DFT results

Task: estimate the perturbation theory (r2SCAN) result for Cu2CdSiTe2Se2 (C2) (temperature: 300, bands: hse06, carriers: holes, doping: 19).
Answer: high-frequency dielectric constant ε∞ used in the AMSET calculation 9.7

Q: What does perturbation theory (r2SCAN) give for Ag2GaBO4 (I-4)?
A: The high-frequency dielectric constant ε∞ used in the AMSET calculation is 4.5.

Q: What does perturbation theory (r2SCAN) give for Mg7Sn2Sb2 (R-3m) (temperature: 300, bands: hse06, carriers: electrons, doping: 19)?
A: The high-frequency dielectric constant ε∞ used in the AMSET calculation is 13.4.

Q: What does perturbation theory (r2SCAN) give for Cd2ZnTe3 (Cc)?
A: The high-frequency dielectric constant ε∞ used in the AMSET calculation is 7.6.

Task: estimate the perturbation theory (r2SCAN) result for BiCuS2 (Pnma).
Answer: high-frequency dielectric constant ε∞ used in the AMSET calculation 12.9